Simulation summary

ordered Hf0.25Zr0.75N (P-6m2, no. 187) by r2SCAN meta-GGA => volume per atom 11.9 Å3/atom
CaSbSr (I4/mmm, no. 139) by r2SCAN meta-GGA => volume per atom 34.6 Å3/atom